How well do first-principles methods describe Pu (I4/mmm)?

Density
- calculated, PBE: 17.43 g/cm³
- calculated, r2SCAN: 16.91 g/cm³
- measured: 16 g/cm³ (η, face-centred tetragonal, phase stable 450-472 C)

Band gap
- calculated, r2SCAN: 0.00 eV
- calculated, PBE: 0.00 eV
- measured: 0 eV (δ', metallic, no gap)